Calculated properties

r2SCANh run on KBiSSe (R3m), R3m-ordered, unlike-pair fraction 50% (remark: doubtful: it includes the strain energy of another functional's geometry) finished: energy per atom referenced to the R3m-ordered phase with 33% unlike pairs = 0.015 meV atom⁻¹